DFT results

Task: estimate the r²SCAN+U result for monoclinic MgCrF5 (P21/c).
Answer: formation energy per atom -3.33 eV per atom

Q: What does SevenNet-l3i5 (machine-learned potential) give for Sr2Cu3Ge (R-3m)?
A: The formation energy per atom is -0.13 eV per atom.

Q: What does r²SCAN give for wakefieldite (yttrium orthovanadate)?
A: The formation energy per atom is -3.34 eV per atom.

Q: What does r²SCAN give for Ca2YZn6 (P6/mmm)?
A: The formation energy per atom is -0.33 eV per atom.

Task: estimate the PET-MAD-S 1.6 (machine-learned potential) result for tetragonal ordered Hf0.2Zr0.8N (I4/mmm).
Answer: formation energy per atom -1.97 eV per atom

Task: estimate the r²SCAN result for orthorhombic Fe3Co7 (Cmmm).
Answer: formation energy per atom -0.12 eV per atom

Task: estimate the LDA result for BaTaSbO6 (P312) (remark: doubtful: it includes the strain energy of another functional's geometry).
Answer: formation energy per atom -2.71 eV per atom

Q: What does PBEsol+D3(BJ) give for monoclinic Ba4Se2BrCl3 (Cm) (remark: doubtful: it includes the strain energy of another functional's geometry)?
A: The formation energy per atom is -2.39 eV per atom.

Task: estimate the r²SCAN+rVV10 result for orthorhombic C10H4S4 (C2221).
Answer: formation energy per atom 0.18 eV per atom

Q: What does r²SCAN give for monoclinic CoSn2 (cobalt distannide) (C2/m)?
A: The formation energy per atom is 0.14 eV per atom.

Q: What does HSE06 give for tetragonal Ti2Cd (I4/mmm)?
A: The formation energy per atom is -0.09 eV per atom.

Q: What does r²SCAN give for monoclinic Y2Pt3Al9 (C2/c)?
A: The formation energy per atom is -0.91 eV per atom.